According to DD-RSH-CAM, interstitial potassium in anatase TiO2 has a zero phonon line (hole capture at charge 0) of 4.11 eV, a relaxation energy (hole capture at charge 0) of 1.02 eV, a mean phonon energy (hole capture at charge 0) of 88 meV, a lower bound on the Huang Rhys factor (hole capture at charge 0) of 11.7, a classical barrier to nonradiative capture (hole capture at charge 0) of 2.32 eV and an emission peak if radiative (hole capture at charge 0) of 3.08 eV.
According to r2SCAN with HSE06 band edges, an aluminum atom occupying a titanium lattice site in LiTiF5 [#15] (remark: further charges may be stable) has a zero phonon line (electron capture at charge 0) of 2.93 eV, a relaxation energy (electron capture at charge 0) of 2.22 eV, a mean phonon energy (electron capture at charge 0) of 64 meV, a lower bound on the Huang Rhys factor (electron capture at charge 0) of 34.7 and a classical barrier to nonradiative capture (electron capture at charge 0) of 0.06 eV.
According to r2SCAN with HSE06 band edges, the tungsten vacancy in Li4WO5 [#2] has a zero phonon line (electron capture at charge 0) of 2.78 eV and a classical barrier to nonradiative capture (electron capture at charge 0) of 0.00 eV.
According to r2SCAN with HSE06 band edges, a sulfur atom occupying a nitrogen lattice site in Sr3P6O6N8 [#147] (at (x, y, z) = (0.03, 0.33, 0.39), Wyckoff 6g) (remark: further charges may be stable) has a zero phonon line (hole capture at charge -1) of 3.61 eV, a relaxation energy (hole capture at charge -1) of 1.45 eV, a mean phonon energy (hole capture at charge -1) of 64 meV, a lower bound on the Huang Rhys factor (hole capture at charge -1) of 22.5, a classical barrier to nonradiative capture (hole capture at charge -1) of 0.80 eV and an emission peak if radiative (hole capture at charge -1) of 2.16 eV.
At the r2SCAN with HSE06 band edges level, the oxygen vacancy in TlCd(NO2)3 [#146] (9b site (0.11, 0.38, 0.43)) shows a zero phonon line (electron capture at charge +1) of 2.17 eV, a relaxation energy (electron capture at charge +1) of 1.18 eV and a classical barrier to nonradiative capture (electron capture at charge +1) of 0.21 eV.
According to r2SCAN with HSE06 band edges, F on O's site in MgP2O6 [C2/c] (site 8f at 0.03 0.38 0.4) has a zero phonon line (hole capture at charge -1) of 4.68 eV, a relaxation energy (hole capture at charge -1) of 2.06 eV, a mean phonon energy (hole capture at charge -1) of 74 meV, a lower bound on the Huang Rhys factor (hole capture at charge -1) of 28.0, a classical barrier to nonradiative capture (hole capture at charge -1) of 0.83 eV and an emission peak if radiative (hole capture at charge -1) of 2.62 eV.
According to r2SCAN with HSE06 band edges, the tantalum vacancy in LaTa3O9 [#62] (4a position with (x, y, z) = (0, 0, 0)) has a zero phonon line (hole capture at charge -2) of 2.20 eV.
According to r2SCAN with HSE06 band edges, a native scandium interstitial in SrSc2F8 [#12] has a zero phonon line (hole capture at charge +2) of 5.99 eV, a relaxation energy (hole capture at charge +2) of 2.01 eV, a mean phonon energy (hole capture at charge +2) of 50 meV, a lower bound on the Huang Rhys factor (hole capture at charge +2) of 40.6 and an emission peak if radiative (hole capture at charge +2) of 3.98 eV.
According to r2SCAN with HSE06 band edges, the arsenic vacancy in MgGa2SiAs4 [#121] has a zero phonon line (hole capture at charge 0) of 0.85 eV, a relaxation energy (hole capture at charge 0) of 0.41 eV, a mean phonon energy (hole capture at charge 0) of 16 meV, a lower bound on the Huang Rhys factor (hole capture at charge 0) of 26.5, a classical barrier to nonradiative capture (hole capture at charge 0) of 0.12 eV and an emission peak if radiative (hole capture at charge 0) of 0.44 eV.
At the r2SCAN+rVV10 with HSE06 band edges level, interstitial O in Au2(SeO3)2(SeO4) [Cmc21] shows a zero phonon line (hole capture at charge 0) of 2.33 eV, a relaxation energy (hole capture at charge 0) of 1.06 eV, an emission peak if radiative (hole capture at charge 0) of 1.27 eV and an emission width at 300 K (hole capture at charge 0) of 0.63 eV.
At the r2SCAN with HSE06 band edges level, Al on N's site in YAl7N8 [Cm] (site 2a at 0.7 0 0.01) shows a zero phonon line (hole capture at charge 0) of 2.67 eV, a relaxation energy (hole capture at charge 0) of 0.62 eV, a mean phonon energy (hole capture at charge 0) of 63 meV, a lower bound on the Huang Rhys factor (hole capture at charge 0) of 9.8, a classical barrier to nonradiative capture (hole capture at charge 0) of 1.70 eV and an emission peak if radiative (hole capture at charge 0) of 2.05 eV.
According to r2SCAN with HSE06 band edges, a native aluminum interstitial in InAlP2 [#115] (remark: further charges may be stable) has a zero phonon line (electron capture at charge +3) of 1.23 eV, a relaxation energy (electron capture at charge +3) of 0.06 eV, an emission peak if radiative (electron capture at charge +3) of 1.17 eV and an emission width at 300 K (electron capture at charge +3) of 0.14 eV.
According to r2SCAN with HSE06 band edges, the oxygen vacancy in dolomite-type BaTi(BO3)2 (remark: further charges may be stable; The perfect crystal gains by a distortion that a defect or a carrier set off in another calculation, so it is probably unstable at 0 K, and these numbers are for the undistorted form) has a zero phonon line (hole capture at charge +1) of 3.05 eV, a relaxation energy (hole capture at charge +1) of 1.12 eV, a mean phonon energy (hole capture at charge +1) of 97 meV, a classical barrier to nonradiative capture (hole capture at charge +1) of 0.82 eV, an emission peak if radiative (hole capture at charge +1) of 1.92 eV and an emission width at 300 K (hole capture at charge +1) of 0.79 eV.
At the r2SCAN with HSE06 band edges level, the gallium vacancy in Ga3AlP4 [#215] shows a zero phonon line (electron capture at charge -1) of 1.21 eV, a relaxation energy (electron capture at charge -1) of 0.23 eV, a mean phonon energy (electron capture at charge -1) of 27 meV, a lower bound on the Huang Rhys factor (electron capture at charge -1) of 8.6, a classical barrier to nonradiative capture (electron capture at charge -1) of 1.02 eV and an emission peak if radiative (electron capture at charge -1) of 0.97 eV.
At the r2SCAN with HSE06 band edges level, a native bismuth interstitial in AgBi4F13 [#82] (remark: further charges may be stable) shows a zero phonon line (hole capture at charge +2) of 3.05 eV, a relaxation energy (hole capture at charge +2) of 1.36 eV, a mean phonon energy (hole capture at charge +2) of 35 meV, a lower bound on the Huang Rhys factor (hole capture at charge +2) of 39.0 and an emission peak if radiative (hole capture at charge +2) of 1.70 eV.
At the r2SCAN with HSE06 band edges level, a nitrogen atom occupying an oxygen lattice site in hexagonal Dy2O3 (1a position with (x, y, z) = (0, 0, 0)) shows a zero phonon line (electron capture at charge 0) of 3.65 eV.
According to r2SCAN with HSE06 band edges, a copper atom occupying a magnesium lattice site in α-MgSO4 has a zero phonon line (hole capture at charge -1) of 3.95 eV, a relaxation energy (hole capture at charge -1) of 1.05 eV, a mean phonon energy (hole capture at charge -1) of 91 meV, a lower bound on the Huang Rhys factor (hole capture at charge -1) of 11.5, a classical barrier to nonradiative capture (hole capture at charge -1) of 2.01 eV and an emission peak if radiative (hole capture at charge -1) of 2.90 eV.
According to r2SCAN with HSE06 band edges, a native scandium interstitial in Sc3InS6 [#146] (remark: further charges may be stable) has a zero phonon line (hole capture at charge +2) of 1.57 eV, a relaxation energy (hole capture at charge +2) of 0.40 eV, an emission peak if radiative (hole capture at charge +2) of 1.17 eV and an emission width at 300 K (hole capture at charge +2) of 0.36 eV.
At the r2SCAN with HSE06 band edges level, antisite strontium on the scandium sublattice in Sr3Sc2O6 [#139] shows a zero phonon line (electron capture at charge 0) of 3.21 eV, a relaxation energy (electron capture at charge 0) of 1.34 eV, a mean phonon energy (electron capture at charge 0) of 40 meV, a lower bound on the Huang Rhys factor (electron capture at charge 0) of 33.3, a classical barrier to nonradiative capture (electron capture at charge 0) of 0.65 eV and an emission peak if radiative (electron capture at charge 0) of 1.87 eV.
According to r2SCAN+rVV10 with HSE06 band edges, a selenium atom occupying an arsenic lattice site in Ba3As14 [#14] (4e (0.39, 0.56, 0.82)) has a zero phonon line (hole capture at charge 0) of 1.00 eV, a relaxation energy (hole capture at charge 0) of 0.43 eV, a mean phonon energy (hole capture at charge 0) of 10 meV, a lower bound on the Huang Rhys factor (hole capture at charge 0) of 44.9, a classical barrier to nonradiative capture (hole capture at charge 0) of 0.19 eV and an emission peak if radiative (hole capture at charge 0) of 0.57 eV.
At the r2SCAN with HSE06 band edges level, the oxygen vacancy in Sr2Zn2O2SeS [#156] (crystallographic site 1c: x/a = 2/3, y/b = 1/3, z/c = 0.94) (remark: further charges may be stable) shows a zero phonon line (hole capture at charge 0) of 1.56 eV, a relaxation energy (hole capture at charge 0) of 0.73 eV, a mean phonon energy (hole capture at charge 0) of 23 meV, a lower bound on the Huang Rhys factor (hole capture at charge 0) of 32.5, a classical barrier to nonradiative capture (hole capture at charge 0) of 0.23 eV and an emission peak if radiative (hole capture at charge 0) of 0.83 eV.
At the r2SCAN with HSE06 band edges level, a zirconium atom occupying a scandium lattice site in ScNbO4 [#30] (remark: further charges may be stable) shows a zero phonon line (hole capture at charge 0) of 4.17 eV, a relaxation energy (hole capture at charge 0) of 0.79 eV, a mean phonon energy (hole capture at charge 0) of 82 meV, a lower bound on the Huang Rhys factor (hole capture at charge 0) of 9.7, a classical barrier to nonradiative capture (hole capture at charge 0) of 3.59 eV and an emission peak if radiative (hole capture at charge 0) of 3.37 eV.
At the r2SCAN with HSE06 band edges level, a nitrogen atom occupying an oxygen lattice site in CaGe4O9 [#5] (2a position with (x, y, z) = (0, 0.23, 0)) shows a zero phonon line (electron capture at charge 0) of 2.66 eV, a relaxation energy (electron capture at charge 0) of 1.36 eV, a mean phonon energy (electron capture at charge 0) of 61 meV, a lower bound on the Huang Rhys factor (electron capture at charge 0) of 22.5, a classical barrier to nonradiative capture (electron capture at charge 0) of 0.31 eV and an emission peak if radiative (electron capture at charge 0) of 1.30 eV.
At the r2SCAN with HSE06 band edges level, antisite hafnium on the silicon sublattice in Na2HfSi2O7 [#2] (site multiplicity 2, Wyckoff letter i, coordinates 0.19, 0.56, 0.66) shows a zero phonon line (electron capture at charge +1) of 5.25 eV, a relaxation energy (electron capture at charge +1) of 1.59 eV, a mean phonon energy (electron capture at charge +1) of 59 meV, a lower bound on the Huang Rhys factor (electron capture at charge +1) of 27.2, a classical barrier to nonradiative capture (electron capture at charge +1) of 2.10 eV and an emission peak if radiative (electron capture at charge +1) of 3.66 eV.
At the DD-RSH-CAM level, a carbon atom occupying a sulfur lattice site in cubic ZnS (remark: further charges may be stable) shows a zero phonon line (electron capture at charge 0) of 2.47 eV, a relaxation energy (electron capture at charge 0) of 0.76 eV, a mean phonon energy (electron capture at charge 0) of 24 meV, a lower bound on the Huang Rhys factor (electron capture at charge 0) of 31.9, a classical barrier to nonradiative capture (electron capture at charge 0) of 0.96 eV and an emission peak if radiative (electron capture at charge 0) of 1.71 eV.
At the r2SCAN with HSE06 band edges level, the bismuth vacancy in Sr2Bi2O2S3 [#12] (remark: further charges may be stable) shows a zero phonon line (electron capture at charge -2) of 1.14 eV, a relaxation energy (electron capture at charge -2) of 0.67 eV, a mean phonon energy (electron capture at charge -2) of 29 meV, a lower bound on the Huang Rhys factor (electron capture at charge -2) of 22.7, a classical barrier to nonradiative capture (electron capture at charge -2) of 0.08 eV and an emission peak if radiative (electron capture at charge -2) of 0.47 eV.
According to r2SCAN with HSE06 band edges, an iron atom occupying a hafnium lattice site in HfOS [#198] has a zero phonon line (hole capture at charge -2) of 2.42 eV, a relaxation energy (hole capture at charge -2) of 0.41 eV, a mean phonon energy (hole capture at charge -2) of 50 meV, a lower bound on the Huang Rhys factor (hole capture at charge -2) of 8.2, a classical barrier to nonradiative capture (hole capture at charge -2) of 2.49 eV and an emission peak if radiative (hole capture at charge -2) of 2.01 eV.
At the r2SCAN with HSE06 band edges level, a lithium atom occupying a magnesium lattice site in MgSn2O5 [#63] (remark: further charges may be stable) shows a zero phonon line (electron capture at charge 0) of 1.99 eV, a relaxation energy (electron capture at charge 0) of 1.31 eV, a mean phonon energy (electron capture at charge 0) of 58 meV, a lower bound on the Huang Rhys factor (electron capture at charge 0) of 22.5 and a classical barrier to nonradiative capture (electron capture at charge 0) of 0.09 eV.
According to r2SCAN+rVV10 with HSE06 band edges, V on Zn's site in CdZnTe2 [P-4m2] has a zero phonon line (electron capture at charge +1) of 1.07 eV, a relaxation energy (electron capture at charge +1) of 0.26 eV, a mean phonon energy (electron capture at charge +1) of 15 meV, a lower bound on the Huang Rhys factor (electron capture at charge +1) of 17.7, a classical barrier to nonradiative capture (electron capture at charge +1) of 0.62 eV and an emission peak if radiative (electron capture at charge +1) of 0.81 eV.
At the r2SCAN with HSE06 band edges level, the oxygen vacancy in La2MgNiO6 [#148] (remark: further charges may be stable) shows a zero phonon line (electron capture at charge +2) of 1.63 eV, a relaxation energy (electron capture at charge +2) of 0.63 eV, a mean phonon energy (electron capture at charge +2) of 66 meV, a lower bound on the Huang Rhys factor (electron capture at charge +2) of 9.5, a classical barrier to nonradiative capture (electron capture at charge +2) of 0.40 eV and an emission peak if radiative (electron capture at charge +2) of 1.00 eV.
At the r2SCAN with HSE06 band edges level, antisite bismuth on the sulfur sublattice in wittichenite BiCu3S3 (4a position with (x, y, z) = (0.12, 0.55, 0.75)) shows a zero phonon line (hole capture at charge -1) of 0.87 eV, a relaxation energy (hole capture at charge -1) of 0.15 eV, a mean phonon energy (hole capture at charge -1) of 11 meV, a classical barrier to nonradiative capture (hole capture at charge -1) of 0.88 eV, an emission peak if radiative (hole capture at charge -1) of 0.72 eV and an emission width at 300 K (hole capture at charge -1) of 0.21 eV.
At the r2SCAN+rVV10 with HSE06 band edges level, a rhenium atom occupying a tungsten lattice site in WMoS4 [#38] shows a zero phonon line (hole capture at charge 0) of 1.15 eV, a relaxation energy (hole capture at charge 0) of 0.20 eV, a mean phonon energy (hole capture at charge 0) of 24 meV, a lower bound on the Huang Rhys factor (hole capture at charge 0) of 8.3, a classical barrier to nonradiative capture (hole capture at charge 0) of 1.14 eV and an emission peak if radiative (hole capture at charge 0) of 0.95 eV.